DFT (LDA) run on HgInAsSe (R3m) finished: cell volume (hexagonal axes) = 336.3 Å³, number of atoms in the cell = 12
hybrid DFT (HSE06) run on LiTaF6 (P42/mcm) finished: cell volume = 200.4 Å³, number of atoms in the cell = 16, volume per atom = 12.53 Å³
DFT (PBEsol) run on lutetium nickel borocarbide (I4/mmm) finished: cell volume = 123.3 Å³, number of atoms in the cell = 12, volume per atom = 10.27 Å³
PET-OMat-S (machine-learned potential) run on tetragonal lead titanate (P4mm) finished: cell volume (Z = 1) = 70.22 Å³